Calculated properties

Crystal	Space group	Theory	Result
Eu2AgGa10Si2 (europium silver gallium silicide)	P4/nbm, no. 125	PBE+U	volume of the unit cell 614.7 Å³; number of formula units Z 2; volume per atom 20.49 Å³
RbEu2O4B	C2/c, no. 15	DFT-PBE	unit-cell volume 511.7 Å³; number of atoms in the cell 32
TlTe2 (thallium telluride)	Pnnm, no. 58	r²SCAN+rVV10	conventional cell volume 226.4 Å³; number of formula units Z 2
MgAs4 (magnesium arsenide)	P21/c, no. 14	r²SCAN+rVV10	volume of the conventional unit cell (10 atoms) 231.0 Å³
magnesium telluride	F-43m, no. 216	DFT-PBEsol	unit cell volume (8 atoms) 266.9 Å³
In3GaBSb5	R3m	PET-MAD-S 1.6 (machine-learned potential)	cell volume V (hexagonal axes, Z = 3) 908.5 Å³; volume per atom 30.28 Å³
TaTiCo6Al4 intermetallic	Pmm2, no. 25	DFT-PBE	unit cell volume (12 atoms) 150.0 Å³; volume per atom 12.50 Å³
Zn2In3Ga4 intermetallic	C2/m, no. 12	DFT-r2SCAN	conventional cell volume 370.8 Å³; number of atoms in the cell 18
K5PdAgO2 (potassium palladium silver oxide)	P4/mmm, no. 123	DFT-r2SCAN	unit cell volume (Z = 1) 261.0 Å³
Y2Hf3O9 (yttrium hafnium oxide)	P-1, no. 2	DFT-r2SCAN	unit cell volume 344.1 Å³; number of formula units Z 2
Sr2Au2Sb (strontium gold antimonide)	P4/mbm, no. 127	DFT-r2SCAN	cell volume (Z = 2) 277.1 Å³
CrFe6B2	Immm	DFT-r2SCAN	unit cell volume 367.9 Å³; number of atoms in the cell 36
TiIrHgAl	F-43m	DFT-r2SCAN	unit-cell volume (Z = 4) 256.4 Å³
Li2CaTa2O7	I4/mmm	MACE-MPA-0 (machine-learned potential)	unit-cell volume (Z = 2) 292.2 Å³
Cu5Ga3S7 (copper gallium sulfide)	Cm, no. 8	DFT-r2SCAN	volume of the conventional unit cell (Z = 2) 538.8 Å³; volume per atom 17.96 Å³
InCaSrNaO4	P2/c, no. 13	DFT-r2SCAN	cell volume V (16 atoms) 221.0 Å³; volume per atom 13.81 Å³
BiSbTe3	Cm, no. 8	MACE-MPA-0+D3(BJ) (machine-learned potential)	unit cell volume 327.2 Å³; number of atoms in the cell 10
FeVTe2 (iron vanadium telluride)	P3m1, no. 156	r²SCAN+rVV10	volume of the conventional unit cell 103.4 Å³; number of atoms in the cell 4
monocalcium gallate	Ama2, no. 40	DFT-r2SCAN	cell volume (28 atoms) 382.8 Å³; volume per atom 13.67 Å³
UAl2C2 (uranium aluminum carbide)	P-3m1, no. 164	DFT-r2SCAN	unit cell volume 64.10 Å³; number of atoms in the cell 5
SrCd2Sb2 (strontium cadmium antimonide)	P-3m1, no. 164	LAK	volume of the conventional unit cell (Z = 1) 164.1 Å³
KHg2PSe4	I222	DFT-HSE06	conventional cell volume 454.9 Å³; number of formula units Z 2
titanium trialuminide	Cmmm, no. 65	EAM (force field)	unit cell volume (Z = 2) 136.9 Å³
Ca4InO5 (calcium indium oxide)	I4/m, no. 87	DFT-r2SCAN	cell volume (20 atoms) 280.6 Å³